Computed values

OsSi2Th2 (C2/m) was studied in r2SCAN+rVV10 (remark: the magnetic order is undecided), where its magnetic moment equals 0.4 μB/formula unit. Within PBE, CoFeNb2S2 (Pm) (remark: another spin order may be lower) is found to have a magnetic moment of 3.11 μB/formula unit. Within r2SCAN+rVV10, Na2S2Zn (Ibam) is found to have a magnetic moment of 0.00 μB/formula unit. Within r2SCAN, Na6O2Se (Fm-3m) is found to have a magnetic moment of 0.00 μB/formula unit. Within r2SCAN+rVV10, MnTe (P4/nmm) is found to have a magnetic moment of 0.00 μB/formula unit. CoEu2O2S2Zn (P3m1) was studied in r2SCAN, where its magnetic moment equals 11.00 μB/formula unit. HgNa2S4Sn (Pmn21) was studied in PBE, where its magnetic moment equals 0.00 μB/formula unit. Within rVV10, CrPO5 (P4/n) is found to have a magnetic moment of 1.00 μB/formula unit.